{"formula": "NaBaH3", "sg": "Pnma", "xc": "r2SCAN+U ΔSCF, scaled to measurement", "estimated lowest 4f→5d absorption energy of Ce³⁺ [eV]": 2.70}
{"formula": "CaYAlO4", "sg": "I4mm", "xc": "r2SCAN+U ΔSCF, scaled to measurement", "estimated lowest 4f→5d absorption energy of Ce³⁺ [eV]": 3.23}